Q: What does r2SCAN+rVV10 give for an amorphous solid of 27.4% PbO, 3.9% Bi2O3, 68.7% SiO2 by moles (remark: a learned potential made the glass)?
A: The S_vib at T = 300 K is 2.37 k_B per atom and the zero-point energy per atom is 87.4 meV/atom.

Q: What does r2SCAN meta-GGA give for NbRe (space group No. 221)?
A: The distance to the convex hull is 0.0 meV/atom, the E_coh is 7.34 eV/atom, the N(E_F) is 0.22 per eV per atom, the γ_bare is 1.06 mJ/(mol K²), the ρ_calc is 14.27 g/cm³ and the SOC-corrected formation energy is -0.337 eV/atom.
In the lab, Nb0.5Re0.5 (alloy, σ, P42/mnm) shows a density of 14.4 g/cm³.

Task: estimate the PBEsol+DMFT result for MoTaW2 (space group No. 225).
Answer: γ 4.416 mJ/(mol K²)

Q: What does r2SCAN meta-GGA give for crystalline NiAl?
A: The relative formation volume is -11.2 %, the enthalpy of formation is -130.6 kJ/mol and the formation energy relative to competing phases is -11.0 kJ/mol.

Task: estimate the PBEsol+DMFT result for ScTi5 (space group No. 189) (lattice parameters set to ScHf5 values).
Answer: γ 31.590 mJ/(mol K²)

Task: estimate the r2SCAN meta-GGA result for Pd7Sb (space group No. 225).
Answer: distance to the convex hull 11 meV/atom, E_coh 4.14 eV/atom, N(E_F) 1.22 per eV per atom, γ_bare 23.04 mJ/(mol K²), ρ_calc 11.59 g/cm³ and SOC-corrected formation energy -0.227 eV/atom

Q: What does PBEsol+DMFT give for Ir3MgTi2 (space group No. 123)?
A: The γ is 8.346 mJ/(mol K²).

Q: What does r2SCAN meta-GGA give for Sc4Ru2CuGa (space group R-3m)?
A: The distance to the convex hull is 46 meV/atom, the E_coh is 4.98 eV/atom, the N(E_F) is 0.51 per eV per atom, the γ_bare is 9.60 mJ/(mol K²) and the ρ_calc is 6.30 g/cm³.

Task: estimate the a learned potential, harmonic, at constant volume, without any electrons' part, on a structure that the potential relaxed and DFT didn't result for lithium tetracyanoborate (LiBC4N4) (space group No. 215).
Answer: harmonic heat capacity at 298 K by a learned potential 161 J/(mol K)

Q: What does r2SCAN meta-GGA give for CN2Ti6 (space group No. 136)?
A: The lattice vibrational entropy at 50 K is 3.6 J/(mol K), the lattice vibrational entropy at 100 K is 26.1 J/(mol K), the lattice vibrational entropy at 200 K is 93.6 J/(mol K), the lattice vibrational entropy at 298 K is 155.7 J/(mol K), the lattice vibrational entropy at 600 K is 290.7 J/(mol K) and the lattice vibrational entropy at 1000 K is 399.6 J/(mol K).

Task: estimate the PET-OMAD-S (machine-learned potential) result for cubic strontium fluoride (SrF2) (starting from the CaF2 prototype).
Answer: average linear thermal expansion coefficient at 300 K 18.92 ppm/°C, mean Gruneisen parameter ⟨γ⟩ (300 K) 1.762, molar heat capacity at constant pressure and 300 K 70.20 J/(mol K) and entropy at 298.15 K 82.92 J/(mol K)
As measured, it has a linear thermal expansion coefficient of 19 10⁻⁶/K (300 K), a Grüneisen parameter of 1.62 (fluorite, thermal expansion data), a heat capacity of 69.9 J/(mol K) (295 K) and a standard entropy of 19.6 cal/(mol K) (single crystal, 298 K).

Q: What does PBEsol+DMFT give for B2 ruthenium monosilicide (RuSi) (uniaxial strain ε = -3.6% along [111])?
A: The γ is 0.466 mJ/(mol K²).

Task: estimate the PBEsol+DMFT result for gadolinium cuprate (Gd2CuO4) (space group No. 139) (P = 2 GPa).
Answer: γ 3.339 mJ/(mol K²)

Task: estimate the first-order quasi-harmonic phonons in HSE06+D3 (with r2SCAN's k-mesh correction) result for Ta3Te2 (space group I4/mmm) (remark: relaxed again to a c axis 8% shorter than its try's).
Answer: orientationally averaged CLTE at T = 300 K calculated with HSE06 7.9 ppm/°C, mean linear thermal expansion coefficient from 300 to 1000 K calculated with HSE06 8.1 ppm/°C, HSE06 Grüneisen parameter γ at 300 K 1.09, (∂P/∂T)_V at 300 K (HSE06) 2.13 MPa/K and HSE06 isobaric heat capacity at 300 K 122.5 J/(mol K)

Task: estimate the PBEsol+DMFT result for Mo5Ta2 (space group No. 139).
Answer: γ 9.800 mJ/(mol K²)

Task: estimate the r2SCAN meta-GGA result for LaMnMoSi2 (space group No. 119).
Answer: distance to the convex hull 65 meV/atom, E_coh 4.95 eV/atom, N(E_F) 0.53 per eV per atom, γ_bare 6.20 mJ/(mol K²) and ρ_calc 6.15 g/cm³

Task: estimate the r2SCAN meta-GGA result for AlFe7 (space group No. 139).
Answer: distance to the convex hull 5 meV/atom, E_coh 4.63 eV/atom, N(E_F) 0.45 per eV per atom, γ_bare 8.40 mJ/(mol K²) and ρ_calc 7.31 g/cm³

Q: What does r2SCAN meta-GGA give for La4Pt3Rh (space group No. 25)?
A: The distance to the convex hull is 5 meV/atom, the E_coh is 5.93 eV/atom, the N(E_F) is 0.67 per eV per atom, the γ_bare is 12.72 mJ/(mol K²), the ρ_calc is 10.38 g/cm³ and the SOC-corrected formation energy is -1.122 eV/atom.

Task: estimate the r2SCAN meta-GGA result for Cu2S3Ti (space group No. 12).
Answer: lattice vibrational entropy at 50 K 17.4 J/(mol K), lattice vibrational entropy at 100 K 54.0 J/(mol K), lattice vibrational entropy at 200 K 123.0 J/(mol K), lattice vibrational entropy at 298 K 174.0 J/(mol K), lattice vibrational entropy at 600 K 273.0 J/(mol K) and lattice vibrational entropy at 1000 K 348.0 J/(mol K)

Q: What does r2SCAN meta-GGA give for Zn-alloyed CuSn (Zn site fraction 5/10 on the Cu sublattice)?
A: The relative formation volume is -0.26 %, the enthalpy of formation is -0.0224 eV/atom and the formation energy relative to competing phases is 0.0378 eV/atom.

Task: estimate the r2SCAN+rVV10 result for NbS6Zr2 (space group No. 12).
Answer: distance to the convex hull 53 meV/atom, E_coh 5.69 eV/atom, N(E_F) 0.33 per eV per atom, γ_bare 6.93 mJ/(mol K²) and ρ_calc 3.99 g/cm³

Task: estimate the PBEsol+DMFT result for Ru4Co4Ni3Rh (space group Fmm2).
Answer: γ 105.72 mJ/(mol K²)

Task: estimate the r2SCAN meta-GGA result for YZr2Ga2 (space group P4/mbm).
Answer: distance to the convex hull 101 meV/atom, E_coh 4.77 eV/atom, N(E_F) 0.79 per eV per atom, γ_bare 9.25 mJ/(mol K²) and ρ_calc 6.38 g/cm³

Task: estimate the PBEsol+DMFT result for CoAg7 (space group I4/mmm) (on the lattice of CoPd7).
Answer: γ 32.432 mJ/(mol K²)

Q: What does PBEsol+DMFT give for MgTiPd2 (space group Cmmm)?
A: The γ is 12.180 mJ/(mol K²).

Task: estimate the r2SCAN meta-GGA result for LaMgSi2Zn2 (space group No. 164).
Answer: distance to the convex hull 67 meV/atom, E_coh 3.39 eV/atom, N(E_F) 0.30 per eV per atom, γ_bare 4.26 mJ/(mol K²) and ρ_calc 5.07 g/cm³

Q: What does r2SCAN meta-GGA give for Cu3F12HgRb4 (space group No. 229)?
A: The distance to the convex hull is 29 meV/atom, the E_coh is 3.58 eV/atom, the N(E_F) is 0.17 per eV per atom, the γ_bare is 8.0 mJ/(mol K²), the ρ_calc is 5.43 g/cm³ and the SOC-corrected formation energy is -2.297 eV/atom.

Task: estimate the PBEsol+DMFT result for Cu3O5Sr2 (space group No. 65) (ε_biax = -2% in the (010) plane).
Answer: γ 9.58 mJ/(mol K²)

Q: What does r2SCAN meta-GGA give for scandium tantalate (ScTaO4) (space group No. 14)?
A: The heat capacity at constant volume (50 K) is 14.4 J/(mol K), the heat capacity at constant volume (100 K) is 42.6 J/(mol K), the heat capacity at constant volume (200 K) is 88.2 J/(mol K), the heat capacity at constant volume (298 K) is 112.8 J/(mol K), the heat capacity at constant volume (600 K) is 138.0 J/(mol K) and the heat capacity at constant volume (1000 K) is 145.2 J/(mol K).

Task: estimate the r2SCAN meta-GGA result for MoRh (space group No. 123).
Answer: distance to the convex hull 9 meV/atom, E_coh 5.72 eV/atom, N(E_F) 0.49 per eV per atom, γ_bare 2.32 mJ/(mol K²) and ρ_calc 11.4 g/cm³

Q: What does r2SCAN meta-GGA give for HfIn7Mg4 (space group No. 164)?
A: The distance to the convex hull is 78 meV/atom, the E_coh is 2.59 eV/atom, the N(E_F) is 0.46 per eV per atom, the γ_bare is 13.1 mJ/(mol K²), the ρ_calc is 6.40 g/cm³ and the SOC-corrected formation energy is -0.091 eV/atom.

Q: What does PBEsol+DMFT give for Co2IrNb (space group No. 225) (lattice parameters set to NbCo2Al values)?
A: The γ is 87.60 mJ/(mol K²).